First-principles data

SrPdO3 (Cmcm) by r²SCAN => B/G ratio 1.97, longitudinal wave velocity 6.24 km s⁻¹, shear sound velocity 3.43 km s⁻¹, mean sound velocity vm 3.83 km s⁻¹, Debye characteristic temperature 494 K, κ_min 1.4 W/(m K)
Ca2SiS8O28 (P21/c) by r²SCAN => avg. Bader vol. (Ca) 12.1 Å³, avg. Bader vol. (Si) 2.5 Å³, avg. Bader vol. (S) 3.7 Å³, avg. Bader vol. (O) 15.4 Å³